At the r2SCAN+rVV10 with independent particles and HSE06's gap, at 589 nm level, LiTaTeO6 (R3) shows a birefringence Δn at 589 nm for a photon energy below the direct gap of 0.017 and a refractive index n at 589 nm (below the direct band gap) of 2.07.